1L-WSTe/1L-ZrS2 by r2SCAN+rVV10 with HSE06 band edges (remark: unreliable, as it has next to no gap; this method failed a lab check: barrier for holes) -> barrier height for holes going from ZrS2 to WSTe -1.777 eV
Ba3F10Hf (space group Cmcm), T/K = 300 by r²SCAN -> lattice thermal conductivity κL in the a direction 0.90 W/(m·K), lattice thermal conductivity along the b axis 0.69 W/(m·K), κL,c 1.2 W/(m·K)